Q: What does a device simulation on DFT inputs give for alpha-Hf2O(PO4)2 in C2/m (wavelength: 248, thickness: 2000, diameter: 80, bias: 5, gap: HSE06, bands: semilocal, hole mobility: 1) (remark: with an input set by hand)?
A: The hole drift mobility in the photodiode is 1.0 cm² V⁻¹ s⁻¹.